Calculations on C3Cs4O11Pa in C2/c with r2SCAN yield an isochoric heat capacity (50 K) of 146 J/(mol K), an isochoric heat capacity (100 K) of 236 J/(mol K), an isochoric heat capacity (200 K) of 300 J/(mol K), an isochoric heat capacity (298 K) of 340 J/(mol K), an isochoric heat capacity (600 K) of 412 J/(mol K) and an isochoric heat capacity (1000 K) of 446 J/(mol K).